40% GaP-alloyed GaAs:Be (N_Be = 10^17.15 cm⁻³, T$_{growth}$ = 600 °C, anion share = 0.4); our DFT code (r2SCAN) (remark: an upper limit); log10 of the compensating charge per cm³: 12
5% MoS$_2$-alloyed MoSe$_2$:Nb (N_Nb = 10^20.05 cm⁻³, T$_{growth}$ = 1100 °C, anion share = 0.5); VASP (PBEsol with hybrid band edges) (remark: an upper limit); log10 of the compensating charge per cm³: 12
WS$_2$–MoS$_2$ alloy (10% MoS$_2$) doped with Nb to 10^20.5 cm⁻³, grown at 800 °C, anion share 0.85 and a hydrogen partial pressure of 10^−2 bar, with a post-growth anneal at 500 °C; our DFT code (r2SCAN) (remark: hydrogen from H2 or its compound with the anion, whichever gives it the lower chemical potential; an upper limit); log10 of the compensating charge per cm³: 12
potassium-doped CuAlO$_2$ with a dopant concentration of 10^19.4 cm⁻³, annealed at 975 °C after growth at 1100 °C, an anion share of 1, a copper share of 0.5 and a hydrogen partial pressure of 10^−1.5 bar; VASP (PBEsol with hybrid band edges) (remark: hydrogen from H2 or its compound with the anion, whichever gives it the lower chemical potential); log10 of the compensating charge per cm³: 18.33
650 °C-grown Si_(1−x)Ge_x:B (x = 10%, B concentration 10^19.55 cm⁻³); VASP (PBEsol) (remark: an upper limit); log10 of the compensating charge per cm³: 12
4H polytype of SiC containing 10^17 Al dopant atoms/cm³ after growth at 1425 °C with anion share 0.8; VASP (PBEsol with hybrid band edges) (remark: an upper limit); log10 of the compensating charge per cm³: 12
WSe2, doped with 10^20.7 cm⁻³ Nb, grown at 650 °C with anion share 0.3; VASP (PBEsol) (remark: an upper limit); log10 of the compensating charge per cm³: 12